DFT results

Within PET-OMAD-S (machine-learned potential), Al₃GaP₂As₂ (#25) is found to have a unit cell volume of 172.6 Å³ and a number of formula units Z of 1.
Within r²SCAN, CuNbO₃F (#2) is found to have a volume of the conventional unit cell of 149.9 Å³, a number of formula units Z of 2 and a volume per atom of 12.49 Å³.
InSe (#166) was studied in r2SCAN+rVV10, where its unit cell volume (hexagonal axes, 12 atoms) equals 355.2 Å³ and its volume per atom equals 29.60 Å³.
Within EAM (force field), Ag3Cu2Al3 (P3m1) is found to have a cell volume (Z = 1) of 126.3 Å³.
Ra₂BaPtTe₂ (#164) was studied in r²SCAN, where its volume of the unit cell (6 atoms) equals 252.8 Å³ and its volume per atom equals 42.13 Å³.
Sc₄Ag₂ZnIn (#166) was studied in r²SCAN, where its unit cell volume (hexagonal axes) equals 486.2 Å³, its number of formula units Z equals 3 and its volume per atom equals 20.26 Å³.
Within BEEF-vdW, Hf₂WPt (#123) is found to have a conventional cell volume of 73.79 Å³ and a number of atoms in the cell of 4.
BeZnSeTe (#160) was studied in HSE06, where its volume of the unit cell (hexagonal axes) equals 272.3 Å³, its number of formula units Z equals 3 and its volume per atom equals 22.69 Å³.
Within MS0, BAsO₄ (#216) is found to have a unit cell volume of 369.7 Å³ and a number of formula units Z of 4.
Au4InBi (R3) was studied in PBEsol, where its cell volume (hexagonal axes, Z = 3) equals 362.3 Å³.
PbBeZn2S4 (P3m1) was studied in r2SCAN+D3(BJ), where its conventional cell volume (Z = 1) equals 165.9 Å³.
C₆H₉InF₃NO (#14) was studied in SevenNet-l3i5+D3(BJ) (machine-learned potential), where its unit cell volume equals 863.8 Å³ and its number of formula units Z equals 4.
Within PET-MAD-S 1.6+D3(BJ) (machine-learned potential), ScIn₂AlN₄ (#160) is found to have a conventional cell volume (hexagonal axes, 24 atoms) of 265.0 Å³.
CoGe₂ (#139) was studied in vdW-DF3-opt2, where its unit-cell volume (6 atoms) equals 82.91 Å³.
cubic CsPbI₃ was studied in LDA, where its unit-cell volume (Z = 1) equals 232.7 Å³ and its volume per atom equals 46.54 Å³.
RhNiAl (#69) was studied in PBEsol, where its volume of the conventional unit cell (24 atoms) equals 354.7 Å³ and its volume per atom equals 14.78 Å³.